First-principles data

According to a thermal average over PBEsol's bands (fitted to HSE06's, with spin-orbit coupling), rhombohedral P2S6Sn [#146] has a hole conductivity effective mass (HSE06 bands) of 1.138 m₀.